Computed values

| crystal | symmetry | case | method | remark | result |
|---|---|---|---|---|---|
| AuBrRb2 | R-3m | using the Rb2AuCl cell parameters | DFT-r2SCAN | - | lowest ω_opt(Γ) (< 0 if imaginary) 55.46 cm-1; mean high-frequency relative permittivity 3.123; directionally averaged long-wavelength refractive index 1.767; birefringence n∥ − n⊥ relative to the optic axis -0.043 |
| melt-quenched amorphous Sn0.38Ga0.32In0.3O1.69 | - | - | r2SCAN+rVV10 | a learned potential made the glass | harmonic lattice specific heat CV at 500 K 0.465 kJ/(kg K); harmonic lattice specific heat CV at 600 K 0.481 kJ/(kg K) |
| O16Sn7Ti | Immm | nitrogen atom occupying an oxygen lattice site, Wyckoff position 8l (0, 0.19, 0.12), growth limit with the lowest defect formation energy | r2SCAN with HSE06 band edges | further charges may be stable | charge-state 0 formation energy (EF at the VB maximum) 2.83 eV; charge-state -1 formation energy (EF at the VB maximum) 4.97 eV |
| SrB2O4 | Pbca | - | DFT-r2SCAN | - | calculated band gap 5.67 eV |
| Au3NiO6 | R-3m | - | r2SCAN+U | - | V/N 16.9 Å³/atom |
| HoAl3(BO3)4 | R32 | - | DFT-HSE06 | 4f levels left out | calculated smallest direct gap 7.59 eV |
| IrRuScY | F-43m | - | DFT-r2SCAN | - | absorptive part of the interband relative permittivity at 0.5 eV 46; absorptive part of the interband relative permittivity at 0.75 eV 22; absorptive part of the interband relative permittivity at 1 eV 22; absorptive part of the interband relative permittivity at 1.25 eV 22; absorptive part of the interband relative permittivity at 1.5 eV 19; absorptive part of the interband relative permittivity at 2 eV 10 |
| As3Fe2S | Pm | - | DFT-r2SCAN | - | net magnetization 0.023 T; P(EF) 19 % |